| Compound | Symmetry | Theory | Result |
|---|---|---|---|
| Hf₂CAs | P6₃/mmc, no. 194 | rev-vdW-DF2 | cell volume V (Z = 2) 125.5 Å³ |
| Ba4CoO5 | P4/nmm | PBE+U | cell volume V 385.0 Å³; number of formula units Z 2; volume per atom 19.25 Å³ |
| BeCuRbSe₂ | Cmme, no. 67 | r2SCAN meta-GGA | cell volume V (20 atoms) 477.2 Å³ |
| CaSiP2O8 | C2/m | HSE06 hybrid DFT | cell volume V 266.5 Å³; number of formula units Z 2 |
| CaSbF5 | C2/c | r2SCAN meta-GGA | cell volume V 497.3 Å³; number of formula units Z 4 |
| Pt | - | BLYP | cell volume V (4 atoms) 66.81 Å³ |
| CuSeS | P213 | r2SCAN meta-GGA | cell volume V 211.9 Å³; number of formula units Z 4 |
| SiO₂ | C2, no. 5 | BKS (force field) | cell volume V (24 atoms) 423.4 Å³ |